Simulation summary

hexagonal boron nitride, Al interstitial (Al<sub>i</sub>) by r2SCAN+rVV10 with HSE06 band edges (remark: further charges may be stable) => (1-/2-) double acceptor level above the valence band 5.28 eV
OsRa<sub>2</sub>H<sub>6</sub> (Fm-3m) by hybrid DFT (HSE06) => calculated E<sub>g</sub> 2.94 eV
La<sub>2</sub>Ge<sub>3</sub>Si (Fmmm) by DFT (r2SCAN) => formation energy from the elements -0.69 eV atom⁻¹
amorphous Ti<sub>0.75</sub>La<sub>0.25</sub>O<sub>1.88</sub> by r2SCAN+rVV10 (remark: a learned potential made the glass) => amorphous limit of thermal conductivity (Cahill–Pohl) at 300 K 1.0 W/(m K), glass-limit thermal conductivity from Cahill's formula for T ≫ Θ<sub>D</sub> 1.2 W/(m K), longitudinal sound speed c<sub>L</sub> 5.52 km/s, shear-wave velocity V<sub>S</sub> 2.83 km/s